{"compound": "BaP2N4", "space_group": "No. 182", "method": "r2SCAN+rVV10", "volume of the unit cell [Å³]": 183.4, "number of atoms in the cell": 14}
{"compound": "Zr3Mn4Ge4", "space_group": "No. 71", "method": "DFT (r2SCAN)", "unit cell volume (Z = 2) [Å³]": 366.7}
{"compound": "CdAl12O19", "space_group": "P63/mmc", "method": "r2SCAN+rVV10", "unit-cell volume [Å³]": 580.5, "number of formula units Z": 2, "volume per atom [Å³]": 9.070}
{"compound": "Al3PAsSb", "space_group": "No. 44", "method": "MACE-MPA-0 (machine-learned potential)", "volume of the unit cell (12 atoms) [Å³]": 290.7}
{"compound": "rhombohedral SbI3", "space_group": "R-3", "method": "optB86b-vdW", "unit cell volume (hexagonal axes, Z = 6) [Å³]": 982.6}
{"compound": "SnSi5", "space_group": "No. 44", "method": "DFT (r2SCAN)", "unit cell volume (12 atoms) [Å³]": 266.2}
{"compound": "Al6Se5S", "space_group": "P3m1", "method": "MACE-MPA-0+D3(BJ) (machine-learned potential)", "unit cell volume [Å³]": 292.1, "number of atoms in the cell": 12, "volume per atom [Å³]": 24.34}
{"compound": "YRu2Si2", "space_group": "No. 139", "method": "DFT (r2SCAN)", "volume of the unit cell [Å³]": 165.4, "number of formula units Z": 2}
{"compound": "Al2Ga3As5", "space_group": "No. 44", "method": "hybrid DFT (HSE06)", "volume of the unit cell (20 atoms) [Å³]": 457.5}
{"compound": "potassium hexafluoroaurate (KAuF6)", "space_group": "No. 166", "method": "PET-MAD-S 1.6 (machine-learned potential)", "cell volume (hexagonal axes) [Å³]": 361.4, "number of atoms in the cell": 24}
{"compound": "ScNi6P4", "space_group": "No. 187", "method": "rVV10", "unit cell volume (Z = 1) [Å³]": 135.8, "volume per atom [Å³]": 12.34}
{"compound": "TiW2", "space_group": "No. 194", "method": "SevenNet-0 (machine-learned potential)", "unit cell volume (12 atoms) [Å³]": 209.3, "volume per atom [Å³]": 17.44}
{"compound": "Be4Zn6Se3STe6", "space_group": "Pm", "method": "PET-MAD-S 1.6 (machine-learned potential)", "unit cell volume [Å³]": 471.2, "number of formula units Z": 1, "volume per atom [Å³]": 23.56}
{"compound": "spinel zinc chromite", "method": "MS2", "volume of the unit cell [Å³]": 574.6, "number of atoms in the cell": 56}
{"compound": "aluminum nitride (AlN)", "space_group": "No. 216", "method": "optB88-vdW", "unit cell volume (8 atoms) [Å³]": 84.69}
{"compound": "CdAlBiTe", "space_group": "No. 8", "method": "DFT (r2SCAN)", "unit cell volume [Å³]": 268.6, "number of atoms in the cell": 8}
{"compound": "ScIrAl2", "space_group": "No. 225", "method": "DFT (PBE)", "unit cell volume (16 atoms) [Å³]": 249.8}
{"compound": "TiFeS2", "space_group": "P-3m1", "method": "PET-OMat-S (machine-learned potential)", "unit cell volume [Å³]": 57.69, "number of formula units Z": 1, "volume per atom [Å³]": 14.42}
{"compound": "ZrSe2S", "space_group": "P21/m", "method": "DFT (r2SCAN)", "cell volume [Å³]": 191.3, "number of atoms in the cell": 8, "volume per atom [Å³]": 23.91}
{"compound": "CoNi5", "space_group": "No. 187", "method": "DFT (r2SCAN)", "cell volume V [Å³]": 63.30, "number of atoms in the cell": 6}
{"compound": "CdHg3Zn4Se8", "space_group": "P3m1", "method": "MACE-MPA-0 (machine-learned potential)", "unit cell volume [Å³]": 433.3, "number of formula units Z": 1}
{"compound": "HgGeF6", "space_group": "R-3", "method": "PET-MAD-S 1.6 (machine-learned potential)", "cell volume V (hexagonal axes) [Å³]": 321.6, "number of atoms in the cell": 24, "volume per atom [Å³]": 13.40}
{"compound": "PdPb4", "space_group": "No. 68", "method": "DFT (PBE)", "unit cell volume (Z = 4) [Å³]": 582.2}
{"compound": "Ge2PtSe2Te2", "space_group": "No. 12", "method": "vdW-DF-cx", "unit cell volume (Z = 2) [Å³]": 353.0}